We ran TM on orthorhombic AgIn5 (space group Cmmm) (remark: doubtful: it includes the strain energy of another functional's geometry) and found that its energy of formation is 0.03 eV/atom.
We ran r2SCAN+U on CrSnRuO6 (space group P42nm) and found that its energy of formation is -1.75 eV/atom.
We ran r2SCAN on tetragonal ScVRu2 (space group P4/mmm) and found that its energy of formation is -0.47 eV/atom.
We ran HSE06 on trigonal NiAgSn6 (space group P-3) (remark: doubtful: it includes the strain energy of another functional's geometry) and found that its energy of formation is 0.09 eV/atom.
When Cs2Hg3I8 (space group Cm) is calculated with optB86b-vdW, the energy of formation is -0.69 eV/atom.
We ran r2SCAN on monoclinic Ni2InS3 (space group Pc) and found that its energy of formation is -0.51 eV/atom.
We ran r2SCAN on monoclinic LiFeGe (space group P21/m) and found that its energy of formation is -0.15 eV/atom.
When tetragonal K2CuAuI6 (space group I4/mmm) is calculated with r2SCAN, the energy of formation is -0.88 eV/atom.
We ran PBEsol on MgNi2P2 (space group I4/mmm) and found that its energy of formation is -0.63 eV/atom.
We ran r2SCAN on TaNb2W (space group P4/mmm) and found that its energy of formation is -0.01 eV/atom.
We ran PBEsol on tetragonal TaCu2Al (space group P4mm) and found that its energy of formation is -0.13 eV/atom.
When triclinic SrCaLaSbO6 (space group P-1) is calculated with r2SCAN, the energy of formation is -2.84 eV/atom.